Computed values

At the HSE06 hybrid DFT level, trigonal Br3I4Nb3S [P3m1] shows a calculated band gap of 1.5 eV.